Computed values

| formula | space group | case | functional | half the trace of the surface stress tensor (tensile positive) [N/m] |
|---|---|---|---|---|
| Er<sub>2</sub>RuIn (102) surface | P4/mmm, #123 | top layer Er, then RuIn | DFT-r2SCAN | 1.8 |
| Sr<sub>3</sub>Ga<sub>2</sub>O<sub>6</sub> (001) surface | I4/mmm, #139 | top layer O, then Sr | DFT-r2SCAN | 1.6 |
| HfTiN (110) surface | Cmmm, #65 | top layer half a plane of N, then Hf | DFT-r2SCAN | 0.9 |
| CoAl<sub>2</sub>Si<sub>2</sub> (001) surface | C2/m, #12 | top layer Si, then Al | DFT-r2SCAN | 3.7 |